| compound | space group | method | result |
|---|---|---|---|
| hexagonal Hf3PtAu2Zn3 | P-62m | DFT (r2SCAN) | main component Vzz of the EFG tensor at Hf -5.32 ×10²¹ V/m²; magnitude of CQ(Hf) 433 MHz; max. NQR freq. (Hf) 89.7 MHz; main component Vzz of the EFG tensor at Zn -0.88 ×10²¹ V/m²; quadrupole asymmetry parameter for zinc 0.15 |
| monoclinic KLi4AlO4 | P2_1/c | DFT (r2SCAN) | elastic tensor component C44 50.4 GPa; elastic tensor component C55 47.8 GPa; elastic tensor component C66 48.1 GPa; elastic tensor component C15 -0.2 GPa; elastic tensor component C25 5.7 GPa; elastic tensor component C35 -8.8 GPa |